Mg3HgTe4 [P-43m] by HSE06 -> conventional cell volume 273.0 Å³, number of formula units Z 1
sudburyite (PdSb) by LAK -> conventional cell volume (Z = 2) 89.04 Å³
Ti4CrN4 [I4/m] by HISS (remark: doubtful) -> unit cell volume (18 atoms) 184.1 Å³, volume per atom 10.23 Å³
InGaPAs [Pmm2] by r2SCAN -> unit cell volume 96.70 Å³, number of atoms in the cell 4